Computed values

wurtzite GaN (P63mc) by r²SCAN+D3(BJ)-ATM => low-frequency dielectric constant 9.8 [experiment: static permittivity = 9.9 (2H, 300 K)]